Computed values

Task: estimate the r2SCAN meta-GGA result for Fe5Al6 (Immm).
Answer: minimum site-exchange energy of two unlike atoms 0.77 eV

Q: What does r2SCAN+rVV10 give for orthorhombic SnTe (Ama2) (elements: metals) (remark: another defect is cheaper)?
A: The minimum site-exchange energy of two unlike atoms is 2.00 eV.

Task: estimate the r2SCAN meta-GGA result for hexagonal ScNiAs (P6_3/mmc).
Answer: minimum site-exchange energy of two unlike atoms 3.10 eV

Task: estimate the r2SCAN+rVV10 result for orthorhombic WTeS (Pnnm) (elements: metals).
Answer: minimum site-exchange energy of two unlike atoms 7.73 eV

Task: estimate the r2SCAN meta-GGA result for cubic Y3TlN (Pm-3m).
Answer: minimum site-exchange energy of two unlike atoms 5.69 eV

Task: estimate the r2SCAN+rVV10 result for tetragonal Ag2GaAlTe4 (I-4).
Answer: minimum site-exchange energy of two unlike atoms -0.01 eV

Task: estimate the r2SCAN meta-GGA result for rhombohedral Zr2VAl3 (R-3m).
Answer: minimum site-exchange energy of two unlike atoms 1.04 eV